Calculated properties

NaEu2O3 (space group Immm)
functional: r²SCAN
Eu–O nearest-neighbor distance: 2.41 Å
Na–O nearest-neighbor distance: 2.41 Å

Co3Ge4 (space group C2/m)
functional: r²SCAN
computed band gap: 0.00 eV

V4Cr2Se9 (space group C2/c)
functional: r²SCAN
average net Bader charge per Cr atom: 1.24 e
average net Bader charge per V atom: 1.37 e
average net Bader charge per Se atom: -0.88 e

CrZnNaF6 (space group P-31c)
functional: r2SCAN+U
volume per atom: 12.6 Å^3/atom

amorphous Ta18.7Al5.7Zr5.7Ba1.6O68.3
functional: r2SCAN+rVV10
remark: a learned potential made the glass; this method failed its lab check; its conductivities tend to be low
κAF at 100 K: 0.366 W m-1 K-1
κAF at 150 K: 0.501 W m-1 K-1
κAF at 200 K: 0.600 W m-1 K-1
κAF at 250 K: 0.673 W m-1 K-1
κAF at 400 K: 0.800 W m-1 K-1
κAF at 500 K: 0.843 W m-1 K-1

CrBeCs2S4 (space group Fddd), temp. 300 K
functional: r2SCAN+rVV10
third- to second-order force ratio F3/F2 in percent at classical thermal displacements: 20
percentage of the inverse lifetime of heat-carrying phonons due to four-phonon collisions: 15
tunnelling contribution as a percentage of thermal conductivity: 9

ordered Cd0.5Hg0.5Se (space group P4/nmm), 4/4 superlattice
functional: LDA
computed band gap: 0.00 eV

Mn2Cr3 (space group P-421m), (001) surface
functional: r2SCAN+rVV10
γ_surf: 2.13 J/m2